r²SCAN+SOC predicts that ordered Hf₀.₅Zr₀.₅Ta₂MoC₃ (Pm) (-1.5% biaxial strain in the (010) plane) has a DOS within ~0.4 eV of E_F of 0.258 states/eV per atom.
r²SCAN+rVV10 with HSE06 band edges predicts that a substitutional oxygen impurity at the chlorine site in Tb₂SiCl₂ (P-3m1) (in the growth that favours it most) has a defect formation energy at mid-gap of 2.20 eV.